Measurements on Pd2Ge (Fe2P type, P-62m) find a density of 10.69 g/cm³ (X-ray density).
Q: What does DFT (r2SCAN) give for Pd2Ge [P4/nmm]?
A: The shear modulus is 43.0 GPa, the Young's modulus is 118 GPa, the Poisson ratio is 0.38, the density is 10.2 g/cm³, the hydrostatic bulk modulus is 158 GPa and the universal anisotropy index is 1.1.